vanadium antimonate (I4_1md)
functional: r2SCAN
magnetic moment per formula unit: 2.00 μB

Au3Zn2Sn (P-3m1)
functional: r2SCAN
magnetic moment per formula unit: 0.00 μB

Ag5Nb8O24 (P2/m)
functional: r2SCAN
magnetic moment per formula unit: 0.00 μB

Zr3In (Pmma)
functional: r2SCAN
magnetic moment per formula unit: 0.00 μB

BaMnRuP2 (Cmme)
functional: r2SCAN
magnetic moment per formula unit: 0.00 μB

hexagonal iron monogermanide (P6/mmm)
functional: AM05
remark: other calculations of this phase find no net moment
magnetic moment per formula unit: 1.37 μB

Zr4Co2B (Fd-3m)
functional: PBE
magnetic moment per formula unit: 0.00 μB

RbAlTiO4 (I-4)
functional: r2SCAN
magnetic moment per formula unit: 0.00 μB

Mg9S8F2 (R-3m)
functional: PBE
magnetic moment per formula unit: 0.00 μB

zirconium(III) chloride (P-62m)
functional: r2SCAN+D4
magnetic moment per formula unit: 0.00 μB

BaMn3 (P6_3/mmc)
functional: r2SCAN
magnetic moment per formula unit: 0.00 μB

YMn4Th3N8 (P4/mmm)
functional: r2SCAN
magnetic moment per formula unit: 0.00 μB